Simulation summary

Formula  Symmetry  Case  observed  Functional  Harmonic vibrational heat capacity at T = 298 K using a machine-learning force field (MLFF) [J/(mol K)]
Ag2CuSbO4  P21/c, #14  -  -  PET-MAD, harmonic, at constant volume, on a structure that the potential relaxed and DFT didn't  164.0
Pt$_{3}$AgO  Pm, monoclinic  -  -  PET-OMat, harmonic, at constant volume, on a structure that the potential relaxed and DFT didn't  112.5
BN  F-43m, cubic  -  heat capacity 14.9 J/(mol K) (zincblende, 300 K)  a learned potential, harmonic, at constant volume, without any electrons' part, on a structure that the potential relaxed and DFT didn't  15.2
HgCd$_{2}$Se$_{2}$S  Cmc2$_{1}$, orthorhombic  -  -  a learned potential, harmonic, at constant volume, without any electrons' part, on a structure that the potential relaxed and DFT didn't  142.2
Y4ZrSi  Pbcm  -  -  PET-OMat, harmonic, at constant volume, on a structure that the potential relaxed and DFT didn't  144.0
AlZr$_{3}$N$_{5}$  C2/m, monoclinic  -  -  PET-MAD, harmonic, at constant volume, on a structure that the potential relaxed and DFT didn't  162.9
LaBiPdS$_{5}$  P2$_{1}$, monoclinic  -  -  PET-MAD, harmonic, at constant volume, on a structure that the potential relaxed and DFT didn't  184.0
Ti$_{5}$As$_{2}$  Pmc2$_{1}$, orthorhombic  -  -  PET-OMat, harmonic, at constant volume, on a structure that the potential relaxed and DFT didn't  159.6
GdIn$_{2}$O$_{4}$  Cm, monoclinic  -  -  PET-OMat, harmonic, at constant volume, on a structure that the potential relaxed and DFT didn't  147.7
FeTi2O5  Cmcm  -  -  a learned potential, harmonic, at constant volume, without any electrons' part, on a structure that the potential relaxed and DFT didn't  148.8
LaBiAl2O6  R3  -  -  a learned potential, harmonic, at constant volume, on a structure that the potential relaxed and DFT didn't  186
Ba3Ni3As4  C2/m  -  -  PET-MAD, harmonic, at constant volume, on a structure that the potential relaxed and DFT didn't  239
Y$_{7}$ZnIn$_{8}$Te$_{16}$  R-3m, rhombohedral  element: Zn  -  a learned potential, harmonic, at constant volume, without any electrons' part, on a structure that the potential relaxed and DFT didn't  784
PbMg15Ta8N24  P1  -  -  a learned potential, harmonic, at constant volume, without any electrons' part, on a structure that the potential relaxed and DFT didn't  869
In2Hf2(Se2)(P2Se6)Se4  P-1  -  -  PET-MAD, harmonic, at constant volume, on a structure that the potential relaxed and DFT didn't  423
Sc$_{3}$S$_{4}$  C2/m, monoclinic  -  -  a learned potential, harmonic, at constant volume, on a structure that the potential relaxed and DFT didn't  154.7
Sr$_{3}$Y$_{2}$Si$_{3}$  Pc, monoclinic  -  -  a learned potential, harmonic, at constant volume, without any electrons' part, on a structure that the potential relaxed and DFT didn't  189.6
Cu$_{2}$GaBS$_{4}$  I-4, tetragonal  -  -  a learned potential, harmonic, at constant volume, without any electrons' part, on a structure that the potential relaxed and DFT didn't  165.6
Y$_{3}$InN$_{4}$  R-3m, rhombohedral  -  -  PET-MAD, harmonic, at constant volume, on a structure that the potential relaxed and DFT didn't  167.2
Hf$_{2}$PNS  P3m1, trigonal  -  -  PET-MAD, harmonic, at constant volume, on a structure that the potential relaxed and DFT didn't  105.0
CuScO2  R-3m  -  -  a learned potential, harmonic, at constant volume, without any electrons' part, on a structure that the potential relaxed and DFT didn't  76.8
MgSc2S4  C2/m  -  -  a learned potential, harmonic, at constant volume, without any electrons' part, on a structure that the potential relaxed and DFT didn't  155.4
LiMgBN2  I-4m2  -  -  a learned potential, harmonic, at constant volume, without any electrons' part, on a structure that the potential relaxed and DFT didn't  80.0
Ca$_{3}$RuInP$_{4}$  Cmc2$_{1}$, orthorhombic  -  -  PET-MAD, harmonic, at constant volume, on a structure that the potential relaxed and DFT didn't  205.2